{"compound": "IrSr3Rb3O8", "space_group": "R-3m, #166", "method": "r2SCAN", "calculated Eg (insulating spin channel) [eV]": 0.87}
{"compound": "RhScCa2O6", "space_group": "P21/c, #14", "method": "r2SCAN", "calculated Eg (insulating spin channel) [eV]": 2.62}